formula & symmetry & functional & energy to give off solid S [eV per S atom] & mass that the first step gives off as S [%] \\
\hline
LaPS & Pnma & r2SCAN & 2.06 & 15.9 \\